First-principles data

compound & symmetry & case & method & remark & result \\
\hline
TlCuSbBr6 & C2 & - & r2SCAN+rVV10 & - & energy above the convex hull 59 meV per atom; cohesive energy E$_{c}$ 2.62 eV atom⁻¹; calculated density 4.90 g/cc; SOC-corrected formation energy -0.576 eV atom⁻¹ \\
MgGa$_{2}$SiN$_{4}$ & I$\bar{4}$2m & T = 600 K & r2SCAN & - & upper cut-off frequency enclosing 50% of the integrated spectral thermal conductivity κ(ω) for 100 nm grains 139 cm^-1; upper cut-off frequency enclosing 90% of the integrated spectral thermal conductivity κ(ω) for 100 nm grains 287 cm^-1 \\
SrPtAgGa$_{2}$ & P4/nmm & - & PET-OMat-S (machine-learned potential) & - & atomic volume 21.4 Å3/atom \\
In$_{3}$Te$_{2}$S$_{2}$ & C2/m & - & MACE-MPA-0 (machine-learned potential) & - & atomic volume 29.5 Å3/atom \\
Ti$_{4}$CuInN$_{2}$ & P$\bar{6}$m2 & - & r2SCAN & - & imaginary part of the interband dielectric function at 3 eV 14; imaginary part of the interband dielectric function at 5 eV 11 \\
Li2SnS3 & C2/c & electrons & HSE06 + SOC & - & Seebeck coefficient α for a doping density of 1e+18/cm³ at 600 K -632 μV/K; Seebeck coefficient α for a doping density of 1e+19/cm³ at 600 K -435 μV/K; Seebeck coefficient α for a doping density of 1e+20/cm³ at 600 K -248 μV/K; Seebeck coefficient α for a doping density of 1e+21/cm³ at 600 K -93 μV/K \\
SrPdIn$_{4}$ & Cmcm & - & r2SCAN & - & atomic volume 24.7 Å3/atom \\
GeSbS & Pnna & - & r2SCAN+rVV10 & - & pressure derivative of the band gap -154 meV/GPa; computed dE_g/d ln V 2.45 eV; computed rate of change of the minimum vertical gap with the natural logarithm of volume 2.74 eV; inverse volume compressibility 15.9 GPa \\
PdSnSe$_{4}$ & P2/m & - & r2SCAN+rVV10 & - & ΔH$_{f}$ -0.38 eV atom⁻¹ \\
Ba2AlGeP & P21/m & - & r2SCAN+rVV10 & - & root-mean-square displacement of Ba along one axis at 298 K 0.119 Å; root-mean-square displacement of Al along one axis at 298 K 0.112 Å; root-mean-square displacement of Ge along one axis at 298 K 0.120 Å; root-mean-square displacement of P along one axis at 298 K 0.111 Å \\
BaAgF$_{6}$ & P$\bar{1}$ & - & r2SCAN & - & pressure derivative of the band gap -11.0 meV/GPa; computed dE_g/d ln V 0.45 eV; computed rate of change of the minimum vertical gap with the natural logarithm of volume 0.44 eV; fractional change in magnetic moment per fractional change in volume -0.08; inverse volume compressibility 41.0 GPa \\
P4/nmm HfSiS (001)/P2$_{1}$/c HfO$_{2}$ (10$\bar{1}$) interface & - & - & r2SCAN+rVV10 with HSE06 band edges & this method failed a lab check: a barrier's change between two metals on one substrate & Schottky barrier to the conduction band 2.40 eV; Schottky barrier to the valence band 3.27 eV \\